Formula	Symmetry	Theory	Remark	E_form [eV per atom]
ordered AgAlSe0.5S1.5	C2/m	DFT (r2SCAN)	doubtful: it includes the strain energy of another functional's geometry	-0.75